DFT results

crystal  space group  theory  remark  total magnetic moment per formula unit [μB]
F₅LiTc  C2/c  r²SCAN  -  0.00
CoCu₂InSe₄  I4̄2m  LDA  another spin order may be lower  2.45